DFT results

Formula	Space group	Theory	Result
FrFeF3	C2/c	HSE06	unit cell volume (20 atoms) 402.0 Å³; volume per atom 20.10 Å³
muriate of potash	#221	LDA	volume of the unit cell 48.23 Å³; number of formula units Z 1
Cs2NaLaSb2	#115	r2SCAN	unit cell volume 261.5 Å³; number of atoms in the cell 6
Ni2CuSn	#156	r2SCAN	unit-cell volume 155.8 Å³; number of formula units Z 3; volume per atom 12.99 Å³